Simulation summary

| formula | space group | method | result |
|---|---|---|---|
| Hf3Ir3Co3AlIn2 | Imm2 | DFT-HSE06 | DOS near E_F (about ±0.4 eV) 0.252 states/eV per atom; spin polarization P close to the Fermi level 73.32 %; largest atomic spin magnetic moment 1.641 μ_B; ΔH_mix relative to HfIrCoAl (F-43m) and HfIrCoIn (F-43m) 1.133 meV atom⁻¹ |
| HfMoZrSnSe8 | P-1 | r2SCAN+rVV10 | DOS near E_F (about ±0.4 eV) 0.415 states/eV per atom; ΔH_mix relative to HfMoSn2Se8 (C2/m) and HfMoZr2Se8 (C2/m) 20.01 meV atom⁻¹ |
| NbW3S4Se4 | Imm2 | OFR2 | DOS near E_F (about ±0.4 eV) 0.309 states/eV per atom |
| Sr2N2I | P-1 | vdW-DF-cx | DOS near E_F (about ±0.4 eV) 0.417 states/eV per atom |